DFT results

Q: What does r²SCAN give for Ge2O3 [R-3c]?
A: The volume of the unit cell (hexagonal axes) is 507.0 Å³ and the number of formula units Z is 6.

Task: estimate the r²SCAN result for SrRhCu [Imma].
Answer: unit-cell volume (12 atoms) 221.9 Å³

Task: estimate the GGA-PBEsol result for K2LiVS4 [Fddd].
Answer: unit cell volume 1596 Å³ and number of formula units Z 8

Task: estimate the MACE-MPA-0 (machine-learned potential) result for Zr2TiC3 [P-3m1].
Answer: volume of the conventional unit cell 73.89 Å³ and number of atoms in the cell 6

Task: estimate the SevenNet-l3i5 (machine-learned potential) result for NbAl2 [Fm-3m].
Answer: unit cell volume 250.6 Å³ and number of formula units Z 4

Task: estimate the r2SCAN+rVV10 result for Li2Si7O15 [Aem2].
Answer: unit cell volume 1214 Å³, number of formula units Z 4 and volume per atom 12.65 Å³

Q: What does PET-OMat-S (machine-learned potential) give for ordered In0.5Ga0.5P [P3m1]?
A: The conventional cell volume (4 atoms) is 94.59 Å³.

Q: What does HSE06 give for ScIrPdB2 [I-4m2]?
A: The unit cell volume is 121.3 Å³ and the number of formula units Z is 2.

Task: estimate the GGA-PBEsol result for CrRh5 [Cmmm].
Answer: volume of the unit cell 158.2 Å³ and number of atoms in the cell 12

Task: estimate the HSE06 result for ScCoAgZn [Imm2].
Answer: cell volume 131.2 Å³ and number of formula units Z 2

Task: estimate the r²SCAN result for Ru2In2Ga [P4/mbm].
Answer: unit cell volume (10 atoms) 173.5 Å³

Task: estimate the r²SCAN result for cubic BP.
Answer: cell volume 93.37 Å³ and number of atoms in the cell 8

Task: estimate the BEEF-vdW result for SiGe [P3m1].
Answer: unit-cell volume 176.3 Å³ and number of formula units Z 4

Q: What does r²SCAN give for BaFeSn3 [I4mm]?
A: The cell volume V is 270.5 Å³ and the number of formula units Z is 2.

Q: What does SevenNet-0 (machine-learned potential) give for In3Ga2AlN6 [Cm]?
A: The volume of the conventional unit cell is 327.0 Å³, the number of atoms in the cell is 24 and the volume per atom is 13.63 Å³.

Task: estimate the r²SCAN result for Hf2Nb2C3 [P-1].
Answer: unit cell volume 93.69 Å³ and number of atoms in the cell 7

Task: estimate the r²SCAN result for Y2CrC2 [Pnma].
Answer: volume of the conventional unit cell (Z = 4) 321.2 Å³

Q: What does r²SCAN give for TiIrO4 [Pmmm]?
A: The unit cell volume (Z = 2) is 126.6 Å³.

Task: estimate the PBE+D3(BJ) result for WReS3Te [P3m1].
Answer: volume of the unit cell (6 atoms) 114.9 Å³

Task: estimate the r²SCAN result for SrPt [Pm-3m].
Answer: conventional cell volume (Z = 1) 48.98 Å³ and volume per atom 24.49 Å³

Q: What does GGA-PBEsol give for Ti3Ni2Au3 [P-62m]?
A: The unit-cell volume (Z = 1) is 119.1 Å³.

Q: What does r²SCAN give for Cd4TlAs3 [R-3m]?
A: The unit cell volume (hexagonal axes) is 627.6 Å³ and the number of formula units Z is 3.

Q: What does mBEEF give for AuCu [P-6m2]?
A: The unit-cell volume is 28.97 Å³ and the number of atoms in the cell is 2.

Task: estimate the PET-OMAD-S (machine-learned potential) result for TiPt3CuAg [Pm].
Answer: unit cell volume (Z = 1) 87.36 Å³